Calculated properties

Within r2SCAN meta-GGA, Ga4LaZn3 in P4/mmm is found to have an electric field gradient Vzz at La of 4.92 ×10²¹ V/m², a lanthanum electric field gradient (EFG) asymmetry parameter of 0.00, a La NQCC (absolute value) of 24.5 MHz, a highest nuclear quadrupole resonance frequency of lanthanum of 5.26 MHz, an electric field gradient Vzz at Ga of -4.75 ×10²¹ V/m² and a gallium electric field gradient (EFG) asymmetry parameter of 0.00.

Within r²SCAN+rVV10 with HSE06 band edges, N substituting for Se (NSe) in Mg2SeTe in Cm (site 2a at 0.18 0 0.05) (remark: further charges may be stable) is found to have a luminescence band width at 300 K for capture of an electron by the defect with charge 0 of 0.46 eV.

Within r²SCAN with spin–orbit coupling, RbNa2InF6 in R3 is found to have a spin splitting of the valence band of 2 meV and a spin-orbit-induced spin splitting in the conduction band of 0.00 meV.

La2SbTe in R-3m was studied in r²SCAN+rVV10, where its average La Bader charge equals 1.55 e, its average Sb Bader charge equals -1.71 e and its average Te Bader charge equals -1.40 e.

Bi4Eu3Li4 in Immm was studied in r²SCAN+rVV10, where its mean Bader basin volume V_Bader of Li equals 3.9 Å^3, its mean Bader basin volume V_Bader of Eu equals 23.0 Å^3 and its mean Bader basin volume V_Bader of Bi equals 50.0 Å^3.

Within r²SCAN shifted to the HSE06 gap, CaN2Ti in R-3m is found to have a refractive index n (λ → ∞) of 3.09, an ε∞ of 9.56, a n(589 nm) of 4.10, a birefringence Δn at long wavelengths of 0.292, a birefringence (λ = 589 nm) of 0.177 and an absorption threshold for vertical transitions at α = 1 μm⁻¹ of 2.06 eV.

C3LuY3 in Cc was studied in r²SCAN+SOC, where its mh* (harmonic average over directions) equals 0.228 m₀.

Within r²SCAN+rVV10, AsO4Tl in I41/a is found to have a B0 of 140 GPa.